{"formula": "CsKHgO2", "sg": "No. 107", "xc": "DFT-r2SCAN", "unit cell volume [Å³]": 255.0, "number of formula units Z": 2, "volume per atom [Å³]": 25.50}
{"formula": "Cs3TaO4", "sg": "No. 215", "xc": "PBE0", "unit cell volume [Å³]": 221.7, "number of formula units Z": 1}
{"formula": "LiPuGa4", "sg": "No. 187", "xc": "r2SCAN+rVV10", "unit cell volume [Å³]": 111.2, "number of formula units Z": 1, "volume per atom [Å³]": 18.53}
{"formula": "PdPtNi4B2", "sg": "No. 6", "xc": "SevenNet-l3i5 (machine-learned potential)", "unit cell volume [Å³]": 84.14, "number of atoms in the cell": 8}
{"formula": "Ca3FeRhO6", "sg": "No. 167", "xc": "r2SCAN+U", "unit cell volume (hexagonal axes) [Å³]": 780.8, "number of formula units Z": 6}
{"formula": "CaLa2Ni8Pt", "sg": "No. 166", "xc": "DFT-r2SCAN", "unit cell volume (hexagonal axes) [Å³]": 553.0, "number of formula units Z": 3}
{"formula": "TmPt2", "sg": "Fd-3m", "xc": "RPBE", "unit cell volume (Z = 8) [Å³]": 456.0}
{"formula": "Ga3PNSb", "sg": "No. 8", "xc": "MACE-MPA-0 (machine-learned potential)", "unit cell volume (Z = 2) [Å³]": 236.1, "volume per atom [Å³]": 19.67}
{"formula": "Ba2CaPbTe4", "sg": "P2/m", "xc": "DFT-PBEsol", "unit cell volume [Å³]": 295.6, "number of formula units Z": 1}
{"formula": "Ni7Ag", "sg": "No. 225", "xc": "MACE-MPA-0 (machine-learned potential)", "unit cell volume [Å³]": 376.4, "number of formula units Z": 4}
{"formula": "CaThF6", "sg": "No. 67", "xc": "DFT-r2SCAN", "unit cell volume [Å³]": 486.4, "number of atoms in the cell": 32, "volume per atom [Å³]": 15.20}
{"formula": "VFe4S4", "sg": "I4/m", "xc": "MACE-MPA-0 (machine-learned potential)", "unit cell volume [Å³]": 244.7, "number of formula units Z": 2}
{"formula": "ReAl", "sg": "Pm-3m", "xc": "DFT-r2SCAN", "unit cell volume [Å³]": 28.10, "number of formula units Z": 1}
{"formula": "ScGe3BiTe6", "sg": "No. 160", "xc": "r2SCAN+rVV10", "unit cell volume (hexagonal axes, 33 atoms) [Å³]": 979.1}
{"formula": "Cr2CN", "sg": "Ama2", "xc": "OFR2", "unit cell volume (32 atoms) [Å³]": 260.0}
{"formula": "KGaTe2", "sg": "No. 43", "xc": "DFT-r2SCAN", "unit cell volume [Å³]": 1173, "number of atoms in the cell": 32}